Simulation summary

Compound & Space group & Case & Method & Cubic forces at classical thermal displacements percent of harmonic & Four phonon percent of heat carrying phonons scattering & Tunnelling percent of conductivity \\
\hline
MnRhTiSe4 & Cm, monoclinic & at 300 K & r2SCAN & 21 & 4 & 11 \\